First-principles data

crystal & space group & case & experiment & method & remark & result \\
\hline
MgO & P6$_{3}$mc & - & MgO (Fm-3m): band gap 8.0 eV (probably optical gap) & HSE06 & - & computed VBM–CBM gap 5.24 eV \\
BiPbCu & F-43m & at 3 GPa & - & PBEsol & - & minimum optical phonon frequency ω$_{min}$ at the Γ point (imaginary modes negative) 81.21 cm⁻¹ \\
AuIrTa$_{6}$ & Pm-3 & (201) face & - & r2SCAN & - & workfunction 4.29 eV \\
CrBaSe$_{2}$F & P2$_{1}$/m & - & - & r2SCAN & - & bulk modulus K 55 GPa \\
PbNa$_{2}$I$_{4}$ & Cmmm & - & - & r²SCAN+rVV10 & - & computed direct band gap 3.36 eV; computed energy gap including spin-orbit interaction 2.55 eV \\
V$_{3}$CrZn$_{2}$O$_{8}$ & R-3 & - & - & r²SCAN+U & - & average volume per atom 10.6 Å3/atom \\
NiLaSi$_{2}$ & Cmcm & - & - & r2SCAN & - & resistivity ρ$_{a}$ at room temperature 22 μΩ cm; 300 K resistivity in the b direction 42 μΩ cm; ρ$_{c}$(300 K) 18 μΩ cm \\
Al$_{3}$CoSc$_{3}$Ge$_{2}$ & P-62m & - & - & r2SCAN & - & lattice parameter a 6.630 Å; lattice constant c 3.967 Å; crystallographic density D$_{x}$ 4.619 g/cc; mean nearest-neighbour distance 2.583 Å; Ge–neighbour distance averaged over the 9 closest atoms 2.759 Å \\
P63/mmc Ru(0001) on R3m InSe(0001) & - & - & - & r²SCAN+rVV10 & this method failed a lab check: work of separation & work of separation 1.11 J/m² \\
SrSbS$_{3}$ & Pnma & - & - & r2SCAN & - & shear modulus μ 30.0 GPa; Young's modulus 76.7 GPa; Poisson ratio 0.28; crystallographic density D$_{x}$ 4.35 g/cc; K 58.1 GPa; universal anisotropy index (5G_V/G$_{R}$ + K$_{V}$/K$_{R}$ − 6) 0.27 \\
Sc$_{5}$CSe$_{5}$ & C2/m & - & - & r2SCAN & - & Sc 3d PDOS at E$_{F}$ (states/eV/Sc atom) 0.50; C 2p PDOS at E$_{F}$ (states/eV/C atom) 0.036; Se 4p PDOS at E$_{F}$ (states/eV/Se atom) 0.033 \\
scheelite WCaO$_{4}$ & - & Ca antisite on the W site & - & DD-RSH-CAM & further charges may be stable & trap level E$_{t}$ − E$_{v}$ (4+/2+) 2.05 eV; trap depth E$_{c}$ − E$_{t}$ (4+/2+) 5.29 eV; trap level E$_{t}$ − E$_{v}$ (2+/+) 2.50 eV; trap depth E$_{c}$ − E$_{t}$ (2+/+) 4.84 eV; trap level E$_{t}$ − E$_{v}$ (+/0) 2.95 eV; trap depth E$_{c}$ − E$_{t}$ (+/0) 4.39 eV \\
W$_{2}$AgLaO$_{8}$ & C2/m & - & - & r2SCAN & - & average volume per atom 13.8 Å3/atom \\
ordered In$_{0.5}$Al$_{0.5}$Te & I4/mcm & - & - & r²SCAN with spin–orbit coupling & The undoped crystal's own electrons and holes change the coefficient by 10 μV/K or more up to 10¹⁹ per cm³ at 300 K, up to 10¹⁹ at 600 K and up to 10²⁰ at 900 K, and the second set's often at heavier doping and lower temperature too. Those values hang on the gap, and on giving electrons and holes the same relaxation time. r2SCAN usually makes a gap too narrow. HSE06 gives these bands a gap of 0.18 eV & intrinsic S at room temperature (DOS scattering model) -25 μV/K; intrinsic S at T = 600 K (DOS scattering model) -29 μV/K; intrinsic S at T = 900 K (DOS scattering model) -35 μV/K \\
PdFe$_{2}$Nb$_{8}$Sb$_{4}$ & I-42m & - & - & r2SCAN & - & electric field gradient V$_{zz}$ at Nb 6.29 ×10²¹ V/m²; EFG asymmetry parameter η at the Nb site 0.67; abs(C$_{Q}$) for Nb 48.6 MHz; highest-frequency Nb NQR line 7.81 MHz; electric field gradient V$_{zz}$ at Fe -0.94 ×10²¹ V/m²; EFG asymmetry parameter η at the Fe site 0.26 \\
MgCaBaP$_{2}$ & Cmc2$_{1}$ & p-type transport & - & HSE06 with spin–orbit coupling & - & (S²σ/τ)_max at room temperature 4.5 ×10¹⁰ W/(m K² s); (S²σ/τ)_max at T = 600 K 13 ×10¹⁰ W/(m K² s); (S²σ/τ)_max at T = 900 K 23 ×10¹⁰ W/(m K² s) \\
wurtzite-derived Zn$_{2}$PN$_{3}$ & - & p-type transport & - & PBEsol on HSE06 bands & Along at least one direction, the mobility isn't converged & band-edge effective density of states at room temperature 4.8 ×10¹⁹ per cm³; modelled thermopower at room temperature for a carrier density of 1 × 10¹⁸ cm⁻³ 500 μV/K; calculated maximum power factor S²σ at room temperature 15 μW/(cm K²); high-frequency relative permittivity 4.80; static dielectric constant 10.4; maximum phonon energy 137 meV \\
Ba2RhAuN & P4/mmm & - & - & r²SCAN+rVV10 & - & interband imaginary permittivity ε″ at 0.5 eV 2.4; interband imaginary permittivity ε″ at 0.75 eV 9.5; interband imaginary permittivity ε″ at 1 eV 13; interband imaginary permittivity ε″ at 1.25 eV 14; interband imaginary permittivity ε″ at 1.5 eV 9.4; interband imaginary permittivity ε″ at 2 eV 9.2 \\
VBaAs$_{2}$O$_{8}$ & P2$_{1}$/c & - & - & r²SCAN+U & - & first moment of the normalized barium partial phonon density of states 83 cm⁻¹; first moment of the normalized vanadium partial phonon density of states 357 cm⁻¹; first moment of the normalized arsenic partial phonon density of states 321 cm⁻¹; first moment of the normalized oxygen partial phonon density of states 455 cm⁻¹ \\
NaCl-type BaSe & - & - & - & r²SCAN+D3 & - & stiffness matrix element C33 94.0 GPa; stiffness matrix element C44 16.2 GPa; stiffness matrix element C66 16.2 GPa \\
CaSr$_{2}$Si$_{2}$ & Immm & - & - & r2SCAN & - & abs(C$_{Q}$) for Ca 7.45 MHz; highest-frequency Ca NQR line 1.59 MHz; electric field gradient V$_{zz}$ at Si 3.49 ×10²¹ V/m²; EFG asymmetry parameter η at the Si site 0.67 \\
Sc2MgAu4Al & R-3m & - & - & r2SCAN & - & average volume per atom 18.0 Å3/atom \\
Sb$_{2}$S$_{2}$Te & I4/mmm & - & - & SCAN+rVV10 & - & E$_{form}$ -0.02 eV per atom \\
C7H3Cl2N & C2/m & - & - & r²SCAN+rVV10 & - & avg. Bader vol. (C) 9.9 Å³; avg. Bader vol. (H) 6.1 Å³; avg. Bader vol. (N) 22.7 Å³; avg. Bader vol. (Cl) 28.3 Å³ \\
MgCd3S4 & R3m & - & - & vdW-DF-C09 & - & computed VBM–CBM gap 1.48 eV \\
LuBiO3 & R3c & holes & - & r²SCAN with spin–orbit coupling & - & Seebeck coefficient at 600 K and a carrier concentration of 1e+18 cm⁻³ 846 μV/K; Seebeck coefficient at 600 K and a carrier concentration of 1e+19 cm⁻³ 648 μV/K; Seebeck coefficient at 600 K and a carrier concentration of 1e+20 cm⁻³ 449 μV/K; Seebeck coefficient at 600 K and a carrier concentration of 1e+21 cm⁻³ 250 μV/K \\
tetragonal PdSe(001) on top of cubic CsCl(100) & - & - & - & r²SCAN+rVV10 & - & work of separation 0.46 J/m²; minimum distance across the interface d$_{min}$ 2.45 Å; interface dipole potential 2.55 eV \\
Pt$_{2}$Co$_{3}$Fe$_{3}$ & Fmmm & -2.25% (010) biaxial strain & - & EAM (force field) & - & E$_{strain}$ 4.314 meV atom⁻¹; half-trace of the in-plane stress tensor (compression negative) -2.919 GPa \\
RbInS2 & I4/mcm & - & - & r²SCAN+rVV10 shifted to the HSE06 gap & - & direct-transition absorption onset at α = 1 × 10⁴ cm⁻¹ 3.31 eV; computed optical absorption onset relative to E$_{g}$ 0.03 eV; direct-transition absorption onset at α = 10 × 10⁴ cm⁻¹ 4.13 eV; α$_{direct}$ at λ = 589 nm 0.00 per μm; maximum theoretical PV efficiency for a 0.5-micrometer-thick absorber (direct absorption only) 2.1 % \\
ordered Hg$_{0.5}$Cd$_{0.5}$S & Pmn2$_{1}$ & Hg antisite on the Cd site, under the most favorable growth conditions for the defect & - & r²SCAN+rVV10 with HSE06 band edges & - & defect formation energy E^f for a mid-gap Fermi level 0.10 eV \\
Pd$_{2}$NiAs$_{2}$ & Ibam & - & - & r2SCAN & - & bulk modulus K 139 GPa \\
Co$_{4}$La$_{8}$Sr & I4/m & - & - & r2SCAN & - & E$_{form}$ 0.03 eV per atom \\